Pnma NiSi(011) on Pna21 MgSiN2(100) / r2SCAN+rVV10 / closest atomic contact across the interface 1.77 Å / interfacial dipole energy 1.38 eV
CsCl-type IrAl(221) / r²SCAN / E_vac − EF 4.8 eV
Mg6Ag5Tl [Cmmm] / the Boltzmann equation for a metal (on r2SCAN's electron-phonon coupling, with PBEsol's spin-orbit correction) / electron λ_mfp (300 K, r2SCAN, any SOC correction applied) 16.8 nm / resistivity due to phonon scattering at room temperature, calculated with the r2SCAN functional and any correction for spin-orbit interaction 8.07 μΩ·cm / ρ(300 K) for 8 nm × 8 nm wire (r2SCAN, SOC-corrected where applicable) 18.2 μΩ·cm / Drude scattering time τ at room temperature 14.3 fs / ρ_max/ρ_min over directions (r2SCAN, SOC-corrected where applicable) 1.35 / r2SCAN electron-phonon resistivity at room temperature in the lowest-resistivity direction, including any SOC correction 6.99 μΩ·cm
Au1 Li1 S1 [Fddd] / r²SCAN / G-modulus 12.8 GPa / elastic modulus (E) 35.0 GPa / Poisson coefficient 0.36 / density ρ 6.85 g/cm³ / bulk modulus 42.9 GPa / universal anisotropy index A^U 0.39
Cs2KPmCl6 [P21/c] / r2SCAN+rVV10 shifted to the HSE06 gap (remark: 4f levels left out) / direct optical absorption onset E_onset at 1 μm⁻¹ 6.70 eV / computed offset of the absorption onset above the band gap 0.08 eV / direct optical absorption onset E_onset at 10 μm⁻¹ 6.80 eV / absorption coefficient at 589 nm from direct transitions 0.00 per μm / ideal solar cell efficiency η (thickness L = 0.5 μm, direct absorption) 0.0 %
Mo1 O6 Sc1 Sn1 [P4_2nm] / r2SCAN+U / principal component of the electric field gradient at the scandium site 3.36 ×10²¹ V/m² / asymmetry parameter of the electric field gradient at Sc 0.68 / magnitude of the Sc quadrupole coupling constant 17.9 MHz / max. NQR freq. (Sc) 3.64 MHz / principal component of the electric field gradient at the tin site 7.36 ×10²¹ V/m² / asymmetry parameter of the electric field gradient at Sn 0.56
Cu1 Si3 Sr2(111) [Fmmm] / r²SCAN / surface energy γ 0.9 J/m^2
P-3m1 Ge2As2Te5(0001) on Fm-3m MgS(100) / r2SCAN+rVV10 / ideal work of separation (W_sep) 0.373 J/m^2 / closest atomic contact across the interface 3.19 Å / interfacial dipole energy -0.0539 eV
Au1 Cu2 Fe1 [R-3m], same cell size and shape as FePd2Au / PBEsol+SOC / mean density of states in a window of roughly ±0.2 eV centred on EF 0.690 states/eV per atom / largest single-site spin moment (m_max) 2.832 Bohr magnetons / magnitude of the largest atomic orbital magnetic moment 0.086 Bohr magnetons
N1 Nb1 [I4_1md], +2.4% biaxial strain parallel to (001), zero out-of-plane strain / HSE06 / computed Eg 0.9 eV; vs experimental value: unstrained N1 Nb1 (phase not stated): band gap 0 eV (a metal, no gap)
Mg2Rh5PdB2 [P4/mbm] / r²SCAN / unscreened plasma energy of the conduction electrons 4.44 eV / minimum unscreened plasma energy over polarizations 2.42 eV / lowest-energy plasmon 15.78 eV / plasmonic figure of merit −ε′/ε″ at 633 nm 0.26 / solar absorptivity of the opaque material 37 % / visible light transmittance of a 10 nm film 22 %
Sc2TeS2 [Immm] / r2SCAN + spin-orbit coupling (remark: The undoped crystal's own electrons and holes change the coefficient by 10 μV/K or more up to 10¹⁸ per cm³ at 900 K, and the second set's often at heavier doping and lower temperature too. Those values hang on the gap, and on giving electrons and holes the same relaxation time. r2SCAN usually makes a gap too narrow. HSE06 gives these bands a gap of 1.43 eV) / intrinsic σ/τ at 600 K 0.00040 ×10¹⁸ per Ω m s / intrinsic σ/τ at 900 K 0.017 ×10¹⁸ per Ω m s
amorphous Zn49Ge22Hf17Sn12 oxide / r2SCAN+rVV10 (remark: a learned potential made the glass; this method failed its lab check; its conductivities tend to be low) / thermal conductivity (Allen-Feldman, 100 K) 0.418 W/mK / thermal conductivity (Allen-Feldman, 150 K) 0.553 W/mK / thermal conductivity (Allen-Feldman, 200 K) 0.646 W/mK / thermal conductivity (Allen-Feldman, 250 K) 0.710 W/mK / thermal conductivity (Allen-Feldman, 400 K) 0.812 W/mK / thermal conductivity (Allen-Feldman, 500 K) 0.842 W/mK
Br1 Cl3 Cs1 Fr3 [Amm2] / DD-r2SCANH / optical absorption threshold at 10 per micron 8.081 eV / optical reflectance for 589 nm light 4.412 % / refractive index n (λ = 589 nm) 1.532 / 589 nm extinction coefficient 0.000 / refractive index n (λ = 193 nm) 1.685 / 193 nm extinction coefficient 0.000
Al2 S2 Se1 [C2/m] / rVV10 / bulk elastic modulus 32 GPa
B12 H12 Rb2(331) [Fm-3], terminated by H (out of BH) over H (out of BH2), BH (out of B2H), H (out of BH), B (out of BH), B (out of B2H), B, RbH, BH (out of BH2), BH, B (out of BH) and BH2 / r²SCAN / surface energy γ 0.1 J/m^2
B4 La1 Os4(110) [P4_2/n], terminated by half a layer of La over B / r²SCAN / tensile surface stress τ averaged over in-plane directions 0.5 N/m
non-crystalline As–Se–S (36 at.% As, 31 at.% Se and 33 at.% S) / r2SCAN+rVV10 (remark: a learned potential made the glass) / ion-clamped dielectric constant 7.13 / static dielectric constant ε0 10.4
Ca1 In1 Mg1 [P4/nmm], 2 GPa / PBEsol (remark: without LO-TO splitting) / highest optical phonon frequency at Γ 255 cm⁻¹
B4 Cr1 U1 [Pbam] / r²SCAN / number of electrons in occupied 6d states per U atom 2.8 / band center ε_6d − EF of occupied U states -4.45 eV / number of electrons in occupied 5f states per U atom 2.8 / band center ε_5f − EF of occupied U states -1.18 eV / number of electrons in occupied 3d states per Cr atom 4.9 / band center ε_3d − EF of occupied Cr states -2.55 eV
Ti2SnSSe5 [P3m1], on the lattice of Hf2SnSSe5 / r2SCAN+D3(BJ) / average nearest-neighbor distance 2.607 Å / ⟨dNN⟩ (Ti site, 6-fold coordination) 2.577 Å
α-uranophane (CaU2Si2O10(OH)2·5H2O) / r²SCAN / principal component of the electric field gradient at the calcium site -0.54 ×10²¹ V/m² / asymmetry parameter of the electric field gradient at Ca 0.98 / magnitude of the Ca quadrupole coupling constant 0.529 MHz / max. NQR freq. (Ca) 0.102 MHz
Mg1 Na1 P1 [F-43m], same cell size and shape as NaMgAs / PBEsol / wavenumber of the lowest-lying optical phonon at the Brillouin zone centre (negative if imaginary) 216.3 cm⁻¹
Al1 C1 Y1 [Cmcm] / HSE06 + spin-orbit coupling / S (undoped, τ ∝ 1/DOS, 300 K) 0 μV/K / S (undoped, τ ∝ 1/DOS, 600 K) 5 μV/K / S (undoped, τ ∝ 1/DOS, 900 K) 8 μV/K
Cu1 F6 Pb1 Rb1 [Imma] / r²SCAN / enthalpy of formation -2.3 eV atom⁻¹
Nb1 Pd5 Zn1 [P4/mmm] / r²SCAN / absorptive part ε2 of the interband dielectric function averaged from 800 to 2500 nm 16
Sr2InSi [Amm2] / PET-OMAD-S (machine-learned potential) / wavenumber of the lowest-lying optical phonon at the Brillouin zone centre (negative if imaginary) 82.07 cm⁻¹
Mg2 O8 V3 [P6_3mc] / r2SCAN+U / average Bader charge of Mg 1.76 e / average Bader charge of V 2.20 e / average Bader charge of O -1.27 e
Pd2Si on AlGaSb2(110) / r²SCAN / interface energy 0.50 J/m^2
CaFe2O4-type BaLa2O4, holes in the valence band / HSE06 + spin-orbit coupling / highest power factor normalised by the relaxation time at 600 K 12 ×10¹⁰ W/(m K² s) / highest power factor normalised by the relaxation time at 900 K 13 ×10¹⁰ W/(m K² s)
Ca3 N2 Si2 [P2_1/m] / HSE06 / computed Eg 0.0 eV
Ra2YbAg5S6 [C2/m] / HSE06 / computed Eg 0.7 eV